Computed values

With rVV10, we obtain for W<sub>2</sub>Sn<sub>2</sub>Te<sub>5</sub>Se<sub>3</sub> in Pm a formation energy of -0.03 eV per atom.

With EAM (force field), we obtain for PtPd<sub>2</sub>Al in Fmmm (uniaxial strain ε = +2% along [100]) (remark: doubtful) an energy relative to the unstrained cell of 1.793 meV/atom and a uniaxial stress, positive in tension of 1.963 GPa.

With r2SCAN, we obtain for AcAlH6 in R-3m a mean Bader basin volume (Ac) of 22.9 Å³, a mean Bader basin volume (Al) of 4.5 Å³ and a mean Bader basin volume (H) of 9.5 Å³.

Calculations on interstitial Na in tungsten(VI) oxide (WO<sub>3</sub>) in P2<sub>1</sub>/c (in the growth environment that most promotes this defect) with r2SCAN with HSE06 band edges yield a formation energy with Fermi level at valence band top (charge +1) of -2.72 eV and a formation energy with Fermi level at valence band top (charge 0) of 0.35 eV.

Calculations on CaPt<sub>2</sub>Al<sub>9</sub> in I4<sub>1</sub>/amd with r2SCAN yield an electrons per atom (filled shells, Pt 5d) of 9.0, a band centre from the Fermi level (filled shells, Pt 5d) of -4.95 eV, an electrons per atom (filled shells, Al 3p) of 2.3 and a band centre from the Fermi level (filled shells, Al 3p) of -4.41 eV.

Calculations on ZrFe6P4 in P-6m2 with WC yield a density of states within about 0.4 eV of the Fermi level of 0.745 states/eV per atom.

With r2SCAN, we obtain for ScIrBi in F-43m a reflectance (450 nm) of 41 %, a reflectance (550 nm) of 43 %, a reflectance (633 nm) of 36 % and a reflectance (650 nm) of 33 %.

Calculations on BaCa<sub>2</sub>Zn in Immm with r2SCAN yield an energy above hull of 43 meV/atom, a cohesive energy of 2.00 eV/atom and a density of 3.06 g/cm³.

With HSE06, we obtain for the (1 1 0) surface plane of VPd<sub>2</sub>Au<sub>2</sub> in I4/mmm (5.9 Å thick layer) a computed band gap of 0.00 eV.

Calculations on Fm-3m LiF(100) on Fm-3m AgCl(100) with r2SCAN+rVV10 with HSE06 band edges yield a valence offset (film less substrate) of -3.79 eV and a conduction offset (film less substrate) of 5.70 eV.

Calculations on trinickel tetraselenide (Ni<sub>3</sub>Se<sub>4</sub>) in R-3m with r2SCAN+rVV10 yield a resistivity times mean free path along worst axis of 29.9 ×10⁻¹⁶ Ω m².

Calculations on Li<sub>2</sub>Sb(CO<sub>3</sub>)(PO<sub>4</sub>) in P2<sub>1</sub>/m with r2SCAN yield an electron mass (along b) of 0.64 m_e, an electron mass (at 22° from [10−1]) of 4.8 m_e and an electron mass (at 11° from [101]) of 5.7 m_e.

Calculations on Tl<sub>3</sub>BS<sub>4</sub> in C2 with HSE06 yield a computed band gap of 1.99 eV.

With r2SCAN+rVV10, we obtain for C<sub>30</sub>H<sub>40</sub>S<sub>2</sub> in P-1 a hole mass (at 5° from b) of 1.0 m_e and a hole mass (at 5° from a) of 9.4 m_e.

Calculations on La<sub>2</sub>Au in Pnma with r2SCAN+D4 yield a width of the hyperbolic range of photon energy of 0.00 eV, a chroma C* of 4, a lightness L* of 84, a redness a* of 0.00, a yellowness b* of 4 and a least plasma energy over polarisations of 2.21 eV.

Calculations on AlF<sub>3</sub>(11−20) (rhombohedral trifluoride type) covered by Sb(0001) with r2SCAN+rVV10 yield a spacing of 2.19 Å.